Simulation summary

| crystal | symmetry | case | theory | result | measured |
|---|---|---|---|---|---|
| Bi2O2S | I4/mmm | - | DFT (LDA) | ρ_calc 9.46 g/cc | - |
| Na-Pt compound NaPt | P-6m2 | - | DFT-PBE | ρ_calc 10.59 g/cc; ΔE vs. competing phases 95 meV/atom; cohesive energy per atom 3.49 eV/atom; total density of states (TDOS) at EF 0.36 per eV per atom | - |
| zircon-type CaCrO4 | - | - | DFT-r2SCAN | ρ_calc 3.17 g/cc; ΔE vs. competing phases -173 meV/atom; cohesive energy per atom 5.35 eV/atom | density = 3.12 g/cm³ |
| AsRhTe | P213 | - | r2SCAN+rVV10 | ρ_calc 8.59 g/cc; ΔE vs. competing phases -44 meV/atom; cohesive energy per atom 4.37 eV/atom | AsRhTe (pyrite-type derivative): density = 8.66 g/cm³ (298 K, X-ray density) |
| SrAlSbTe4 | P-1 | - | DFT-r2SCAN | ρ_calc 4.66 g/cc; ΔE vs. competing phases 91 meV/atom; cohesive energy per atom 3.18 eV/atom; total density of states (TDOS) at EF 0.10 per eV per atom | - |
| TlAgSe (thallium silver selenide) | Pnma | - | DFT-PBE | ρ_calc 8.53 g/cc; ΔE vs. competing phases -3 meV/atom; cohesive energy per atom 2.63 eV/atom | density = 8.93 g/cm³ (TiNiSi type, X-ray diffraction) |
| Tl2Ag2ThTe4 | C2/m | - | r2SCAN+rVV10 | ρ_calc 8.09 g/cc; ΔE vs. competing phases 8 meV/atom; cohesive energy per atom 3.72 eV/atom | - |
| Au-Zn compound Au3Zn | Cmce | - | r2SCAN+rVV10 | ρ_calc 16.67 g/cc; ΔE vs. competing phases -20 meV/atom; cohesive energy per atom 3.43 eV/atom; total density of states (TDOS) at EF 0.19 per eV per atom | - |
| Ru2TiGe | Fm-3m | - | DFT-PBE | ρ_calc 9.53 g/cc; ΔE vs. competing phases -167 meV/atom; cohesive energy per atom 6.31 eV/atom; total density of states (TDOS) at EF 0.03 per eV per atom | - |
| Y-Fe compound YFe3 | Pm-3m | - | DFT-r2SCAN | ρ_calc 6.76 g/cc; ΔE vs. competing phases 435 meV/atom; cohesive energy per atom 4.11 eV/atom; total density of states (TDOS) at EF 0.56 per eV per atom | - |
| LaPtGe (lanthanum platinum germanide) | I41md | - | DFT-r2SCAN | ρ_calc 9.76 g/cc; cohesive energy per atom 5.70 eV/atom; total density of states (TDOS) at EF 0.57 per eV per atom | - |
| La2OsI2 (lanthanum osmium iodide) | R-3m | - | vdW-DF3-opt2 | ρ_calc 7.01 g/cc; ΔE vs. competing phases 207 meV/atom | - |
| LuPtSn | P-62m | - | r2SCAN+rVV10 | ρ_calc 13.18 g/cc; cohesive energy per atom 5.88 eV/atom; total density of states (TDOS) at EF 0.283 per eV per atom | - |
| Ca3Y6Cu5Si5 (calcium yttrium copper silicide) | P-6m2 | - | DFT-PBEsol | ρ_calc 4.16 g/cc; total density of states (TDOS) at EF 0.81 per eV per atom | - |
| Zr-Rh-Ir-Bi compound Zr2RhIrBi2 | P-4m2 | - | r2SCAN+D4 | ρ_calc 11.29 g/cc; ΔE vs. competing phases 0 meV/atom | - |
| Na3MoCl6 (sodium molybdenum chloride) | P-31c | - | DFT-PBE | ρ_calc 2.41 g/cc; ΔE vs. competing phases 10 meV/atom; cohesive energy per atom 3.29 eV/atom | - |
| C3H3S2I | P21/m | - | r2SCAN+D4 | ρ_calc 2.48 g/cc; ΔE vs. competing phases 152 meV/atom | - |
| Si(NH3)H3 | R-3m | - | r2SCAN+rVV10 | ρ_calc 0.91 g/cc; ΔE vs. competing phases 156 meV/atom; cohesive energy per atom 3.09 eV/atom | - |
| AgFe2F3 (silver iron fluoride) | C2 | - | r2SCAN+U | ρ_calc 3.47 g/cc; ΔE vs. competing phases 525 meV/atom | - |
| K3InP2 (potassium indium phosphide) | Ibam | - | DFT-r2SCAN | ρ_calc 2.59 g/cc; ΔE vs. competing phases -22 meV/atom; cohesive energy per atom 2.50 eV/atom | density = 2.58 g/cm³ (orthorhombic, X-ray density) |
| PbCeBr6 (lead cerium bromide) | P-31c | - | r2SCAN+rVV10 | ρ_calc 4.94 g/cc; ΔE vs. competing phases 29 meV/atom; cohesive energy per atom 3.51 eV/atom | - |
| Hf-Cu-Au-In compound Hf2CuAuIn2 | P-4m2 | - | DFT-r2SCAN | ρ_calc 11.23 g/cc; ΔE vs. competing phases 28 meV/atom; cohesive energy per atom 4.50 eV/atom; total density of states (TDOS) at EF 0.064 per eV per atom | - |
| Mn3Se2S | P-62m | - | r2SCAN+rVV10 | ρ_calc 5.30 g/cc; ΔE vs. competing phases 8 meV/atom; cohesive energy per atom 4.12 eV/atom | - |
| Mn-Co-Al compound Mn2CoAl3 | P4/mmm | - | DFT-r2SCAN | ρ_calc 5.32 g/cc; ΔE vs. competing phases 14 meV/atom; cohesive energy per atom 4.04 eV/atom; total density of states (TDOS) at EF 0.37 per eV per atom | - |
| FePd4P (iron palladium phosphide) | Cmcm | - | DFT-r2SCAN | ρ_calc 9.70 g/cc; ΔE vs. competing phases 123 meV/atom; cohesive energy per atom 4.34 eV/atom; total density of states (TDOS) at EF 0.52 per eV per atom | - |
| AsSSeTi | P-3m1 | - | DFT-r2SCAN | ρ_calc 4.23 g/cc; ΔE vs. competing phases -1 meV/atom; cohesive energy per atom 4.31 eV/atom; total density of states (TDOS) at EF 0.13 per eV per atom | - |
| Cs2BiCl5 (cesium bismuth chloride) | Cmcm | - | r2SCAN+rVV10 | ρ_calc 3.63 g/cc; ΔE vs. competing phases 26 meV/atom; cohesive energy per atom 3.18 eV/atom | - |
| ILaTe | Pmmn | - | r2SCAN+D4 | ρ_calc 4.96 g/cc; ΔE vs. competing phases 56 meV/atom | - |
| TiNbC2 | P4/mmm | 1 + 1 superlattice | DFT-PBEsol | ρ_calc 6.516 g/cc; mean nearest-neighbour distance 2.187 Å; length of lattice vector a 3.099 Å; lattice parameter c 4.373 Å; avg. distance from Ti to its 6 NNs 2.190 Å; avg. distance from Nb to its 6 NNs 2.190 Å | - |
| MgBeF4 (magnesium beryllium fluoride) | I41/amd | - | DFT-r2SCAN | ρ_calc 3.14 g/cc; ΔE vs. competing phases 38 meV/atom; cohesive energy per atom 5.14 eV/atom | - |
| GdGeKSe4 | P21 | - | DFT-PBE | ρ_calc 4.51 g/cc; ΔE vs. competing phases -7 meV/atom; cohesive energy per atom 3.82 eV/atom | - |
| MgTa2Co3Sb3 (magnesium tantalum cobalt antimonide) | P3m1 | - | DFT-PBE | ρ_calc 9.58 g/cc; ΔE vs. competing phases -56 meV/atom; cohesive energy per atom 4.86 eV/atom; total density of states (TDOS) at EF 0.27 per eV per atom | - |